With RPBE, we obtain for trigonal Cd2SrSb2 in P-3m1 a unit-cell volume of 163.9 Å³ and a number of formula units Z of 1.

Calculations on rhombohedral Bi8Te3 in R-3m with rev-vdW-DF2 yield a unit-cell volume (hexagonal axes, Z = 3) of 1164 Å³.

With DFT (r2SCAN), we obtain for orthorhombic CoRe7N2 in Pmm2 a unit-cell volume of 247.4 Å³, a number of formula units Z of 2 and a volume per atom of 12.37 Å³.

With DFT (r2SCAN), we obtain for tetragonal TaZrHfN3 in I4mm a unit-cell volume of 137.3 Å³ and a number of formula units Z of 2.

Calculations on orthorhombic Co2KF6 in Pmn2_1 with r2SCAN+U yield a unit-cell volume (18 atoms) of 247.1 Å³.

Calculations on tetragonal PtNb in P4/nmm with PET-OMAD-S (machine-learned potential) yield a unit-cell volume (4 atoms) of 64.73 Å³ and a volume per atom of 16.18 Å³.

With MACE-MPA-0 (machine-learned potential), we obtain for tetragonal VNbF6 in I4/mmm a unit-cell volume of 272.7 Å³ and a number of atoms in the cell of 16.

With DFT (PBEsol), we obtain for Ti3RuAl3Sn2 in P-62m a unit-cell volume of 157.8 Å³, a number of formula units Z of 1 and a volume per atom of 17.53 Å³.

Calculations on cubic Bi4AgBa3O12 in Im-3 with DFT (r2SCAN) yield a unit-cell volume (40 atoms) of 641.2 Å³ and a volume per atom of 16.03 Å³.

With rev-vdW-DF2, we obtain for trigonal In2Mg2S3Te2 in P-3m1 a unit-cell volume of 236.4 Å³, a number of atoms in the cell of 9 and a volume per atom of 26.26 Å³.

Calculations on tetragonal ordered MgSe0.5Te0.5 in P4/mmm with PET-OMat-S (machine-learned potential) yield a unit-cell volume of 95.70 Å³ and a number of atoms in the cell of 4.

Calculations on rhombohedral Hf3O in R-3c with DFT (r2SCAN) yield a unit-cell volume (hexagonal axes, Z = 6) of 411.3 Å³ and a volume per atom of 17.14 Å³.